First-principles data

We ran r2SCAN on AuGa (space group Cmcm, orthorhombic) and found that its energy above hull is 34 meV/atom, its cohesive energy is 3.32 eV/atom, its states at Fermi level is 0.30 per eV per atom, its unenhanced Sommerfeld coefficient is 1.42 mJ/(mol K²), its density is 11.92 g/cm³ and its formation energy with spin-orbit coupling is -0.199 eV/atom. We ran r2SCAN+rVV10 on Y6MoSb2 (space group P-62m) and found that its energy above hull is 41 meV/atom, its cohesive energy is 4.80 eV/atom, its states at Fermi level is 0.52 per eV per atom, its unenhanced Sommerfeld coefficient is 11.07 mJ/(mol K²), its density is 5.80 g/cm³ and its formation energy with spin-orbit coupling is -0.620 eV/atom. We ran r2SCAN on Eu₂Pt₃CuSi₄ (space group P4̄m2, tetragonal) and found that its energy above hull is 0.0 meV/atom, its cohesive energy is 5.34 eV/atom, its states at Fermi level is 0.63 per eV per atom, its unenhanced Sommerfeld coefficient is 14.8 mJ/(mol K²), its density is 10.07 g/cm³ and its formation energy with spin-orbit coupling is -0.941 eV/atom. When Sr₅Ag₂Ga₂ (space group Cmce, orthorhombic) is calculated with r2SCAN, the energy above hull is 65 meV/atom, the cohesive energy is 2.56 eV/atom, the states at Fermi level is 0.81 per eV per atom, the unenhanced Sommerfeld coefficient is 17.19 mJ/(mol K²) and the density is 4.37 g/cm³. When Ca4Ni3Zn (space group Pmm2) is calculated with r2SCAN, the energy above hull is 41 meV/atom, the cohesive energy is 3.09 eV/atom, the states at Fermi level is 0.60 per eV per atom, the unenhanced Sommerfeld coefficient is 11.28 mJ/(mol K²) and the density is 3.65 g/cm³. When ordered ScIn₀.₅Al₀.₅ (space group Pmmm, orthorhombic) is calculated with r2SCAN, the energy above hull is 14 meV/atom, the cohesive energy is 4.01 eV/atom, the states at Fermi level is 0.51 per eV per atom, the unenhanced Sommerfeld coefficient is 2.38 mJ/(mol K²) and the density is 4.63 g/cm³. When RuOF (space group P2₁/c, monoclinic) is calculated with r2SCAN, the energy above hull is 105 meV/atom, the cohesive energy is 4.69 eV/atom, the states at Fermi level is 0.26 per eV per atom, the unenhanced Sommerfeld coefficient is 1.80 mJ/(mol K²) and the density is 6.84 g/cm³. We ran r2SCAN on CaAuSb (space group P6₃mc, hexagonal) and found that its energy above hull is 0.0 meV/atom, its cohesive energy is 3.61 eV/atom, its states at Fermi level is 0.02 per eV per atom, its unenhanced Sommerfeld coefficient is 0.18 mJ/(mol K²), its density is 7.90 g/cm³ and its formation energy with spin-orbit coupling is -0.930 eV/atom.